Simulation summary

r²SCAN+rVV10 with HSE06 band edges gives Te on As's site in Ba2SrAs4 [Fdd2] (site 16b at 0.09 0.33 1.0) a unpaired electrons (charge +1) of 0.00, a unpaired electrons (charge 0) of 1 and a unpaired electrons (charge -1) of 0.00.

r²SCAN with HSE06 band edges gives a Zr self-interstitial in ordered Zr0.75Ti0.25O2 [I-42m] (remark: further charges may be stable) a unpaired electrons (charge +4) of 0.00, a unpaired electrons (charge +3) of 1 and a unpaired electrons (charge +2) of 0.00.

r²SCAN with HSE06 band edges predicts that N vacancy in Ba3P6O6N8 [P-3] (site 6g at 0.02 0.33 0.4) (remark: further charges may be stable) has a unpaired electrons (charge +1) of 0.00, a unpaired electrons (charge 0) of 1, a unpaired electrons (charge -1) of 0.00, a unpaired electrons (charge -2) of 1 and a unpaired electrons (charge -3) of 0.00.

r²SCAN with HSE06 band edges predicts that an O self-interstitial in V2O5 [Cc] (remark: further charges may be stable) has a unpaired electrons (charge +3) of 1, a unpaired electrons (charge +2) of 2, a unpaired electrons (charge 0) of 0.00 and a unpaired electrons (charge -2) of 0.00.

r²SCAN with HSE06 band edges predicts that F incorporated on the O sublattice in Bi2S6O21 [P-1] (2i Wyckoff site with reduced coordinates (0.26, 0.72, 0.44)) has a unpaired electrons (charge +1) of 0.00, a unpaired electrons (charge 0) of 1 and a unpaired electrons (charge -1) of 0.00.

r²SCAN with HSE06 band edges gives an O self-interstitial in Ca3Al2O6 [I4/mmm] (remark: further charges may be stable) a unpaired electrons (charge -1) of 1 and a unpaired electrons (charge -2) of 0.00.

r²SCAN+rVV10 with HSE06 band edges gives F on Te's site in Nb2SiTe4 [P21/c] (site 4e at 0.38 0.52 0.62) a unpaired electrons (charge 0) of 1 and a unpaired electrons (charge -1) of 0.00.

r²SCAN with HSE06 band edges predicts that P on Cr's site in RbGaCr2O8 [C2/m] has a unpaired electrons (charge 0) of 1 and a unpaired electrons (charge -1) of 0.00.

r²SCAN+rVV10 with HSE06 band edges predicts that an In-site vacancy in CuMgInTe3 [Cm] has a unpaired electrons (charge -2) of 1 and a unpaired electrons (charge -3) of 0.00.

r²SCAN with HSE06 band edges predicts that F on S's site in AgBi2InS5 [Cmc21] (site 4a at 0 0.43 0.93) has a unpaired electrons (charge +1) of 0.00, a unpaired electrons (charge 0) of 1 and a unpaired electrons (charge -1) of 0.00.

r²SCAN with HSE06 band edges gives O incorporated on the As sublattice in WZ AlAs a unpaired electrons (charge +1) of 0.00, a unpaired electrons (charge 0) of 1 and a unpaired electrons (charge -1) of 0.00.

r²SCAN+rVV10 with HSE06 band edges predicts that a H-site vacancy in C10H14Cu2I2N4Se2 [P21/c] (4e (0.42, 0.17, 0.08)) (remark: further charges may be stable) has a unpaired electrons (charge 0) of 1 and a unpaired electrons (charge -1) of 0.00.